DFT results

SnHfCd4O8 (P2/m, #10) by r2SCAN → unit-cell volume 180.3 Å³, number of formula units Z 1, volume per atom 12.88 Å³
GePbCSn (P3m1, #156) by PET-OMat-S (machine-learned potential) → unit-cell volume (4 atoms) 93.29 Å³, volume per atom 23.32 Å³